Formula & Space group & Theory & Result \\
\hline
InAl$_{4}$AsSb$_{4}$ & Imm2 & r2SCAN meta-GGA & unit cell volume (20 atoms) 583.8 Å³ \\
VRhAs & Pnma & DFT (PBE) & cell volume 176.6 Å³; number of atoms in the cell 12 \\
cesium potassium molybdenum chloride Cs$_{2}$KMoCl$_{6}$ & Fm$\bar{3}$m & optPBE-vdW & volume of the conventional unit cell 1281 Å³; number of atoms in the cell 40 \\
silver copper antimonide AgCu$_{2}$Sb & F$\bar{4}$3m & PET-MAD-S 1.6 (machine-learned potential) & volume of the unit cell (16 atoms) 266.2 Å³ \\
LaPtGe$_{2}$Al & I4mm & r²SCAN+SOC & volume of the unit cell (10 atoms) 201.3 Å³ \\
intermetallic Mg$_{2}$AgLa & Fm$\bar{3}$m & PET-OMAD-S (machine-learned potential) & conventional cell volume (16 atoms) 378.1 Å³; volume per atom 23.63 Å³ \\
strontium peroxide (SrO$_{2}$) & Cmcm & OFR2 & unit cell volume (12 atoms) 204.8 Å³; volume per atom 17.07 Å³ \\
titanium nitride Ti$_{4}$N$_{5}$ & C2/m & DFT (PBEsol) & unit-cell volume 182.5 Å³; number of atoms in the cell 18 \\